Computed values

* triclinic C₁₀H₂₀MnO₁₂ (P1̄, No. 2): r2SCAN + spin-orbit coupling spin magnetisation 0.16 T
* tetragonal BeCdGe₂P₄ (I4̄, No. 82), free carriers (electrons): HSE06 + spin-orbit coupling Seebeck coefficient (1e+18 cm⁻³ doping, 900 K) -661 uV/K, Seebeck coefficient (1e+19 cm⁻³ doping, 900 K) -464 uV/K, Seebeck coefficient (1e+20 cm⁻³ doping, 900 K) -281 uV/K, Seebeck coefficient (1e+21 cm⁻³ doping, 900 K) -148 uV/K
* Pnma BaCl₂(001) with a Pnma NiGe(101) overlayer: r2SCAN+rVV10 (remark: this method failed a lab check: work of separation) work per unit area to separate the interface into two free surfaces 0.66 J/m2
* rhombohedral Li₆HgSn (R3̄m, No. 166): r2SCAN meta-GGA fraction of daylight transmitted by a 10-nm-thick film 56 %, energy width ΔE of the hyperbolic window 0.00 eV, average imaginary part of the interband relative permittivity (800–2500 nm) 24
* monoclinic Cu₁₀Zn (C2/m, No. 12): r2SCAN meta-GGA energy width ΔE of the hyperbolic window 0.00 eV, average imaginary part of the interband relative permittivity (800–2500 nm) 3.1
* glassy SiAsSbSe (atomic ratio Si:As:Sb:Se = 9:44:17:30): r2SCAN with HSE06's shift (remark: a learned potential made the glass) index of refraction (n) for 1550 nm light 3.630
* monoclinic K₂MgSn₂S₆ (C2/m, No. 12), temperature: 600 K: r2SCAN+rVV10 size of cubic forces relative to harmonic forces in per cent for classical thermal motion 27, four-phonon share of heat-carrying phonon scattering in per cent 10, 100 × κ_C/(κ_P + κ_C) 22
* Mn3Te4 (C2/m): r2SCAN meta-GGA (remark: metallic, and in good metals electrons carry most of the heat) B/G ratio 2.84, longitudinal acoustic velocity 3.34 km/s, shear wave velocity 1.64 km/s, average sound speed v_avg 1.84 km/s, Debye characteristic temperature 184 K, κ_min 0.42 W m⁻¹ K⁻¹
* monoclinic Mn₃AlTe₆ (Pm, No. 6), temperature: 300 K: r2SCAN+rVV10 median speed of heat-carrying phonons along the highest-κ direction 1.1 km/s, κ-weighted median phonon lifetime for transport along the most conductive direction 9.4 ps
* orthorhombic Pu₂P₃N₇ (P2₁2₁2, No. 18): r2SCAN meta-GGA number of electrons in occupied 6d states per Pu atom 1.3, barycentre of the filled part of the Pu 6d band referenced to the valence band edge E_v -4.93 eV, number of electrons in occupied 5f states per Pu atom 5.3, barycentre of the filled part of the Pu 5f band referenced to the valence band edge E_v -0.73 eV, number of electrons in occupied 3p states per P atom 1.3, barycentre of the filled part of the P 3p band referenced to the valence band edge E_v -8.04 eV
* L12 Co₃Pt: AM05 (remark: without LO-TO splitting) highest optical phonon frequency at Γ 224 1/cm
* hexagonal EuPdIn (P6̄2m, No. 189): r2SCAN meta-GGA (remark: metallic, and in good metals electrons carry most of the heat) B/G ratio 2.57, longitudinal acoustic velocity 3.43 km/s, shear wave velocity 1.74 km/s, average sound speed v_avg 1.95 km/s, Debye characteristic temperature 202 K, κ_min 0.47 W m⁻¹ K⁻¹